Sn4GeTe5 (I4) / r2SCAN+SOC (remark: The undoped crystal's own electrons and holes change the coefficient by 10 μV/K or more up to 10¹⁹ per cm³ at 600 K and up to 10²⁰ at 900 K, and the second set's often at heavier doping and lower temperature too. Those values hang on the gap, and on giving electrons and holes the same relaxation time. r2SCAN usually makes a gap too narrow. HSE06 gives these bands a gap of 0.35 eV) / intrinsic Seebeck coefficient at 300 K: 71 μV/K / intrinsic Seebeck coefficient at 600 K: 77 μV/K / intrinsic Seebeck coefficient at 900 K: 59 μV/K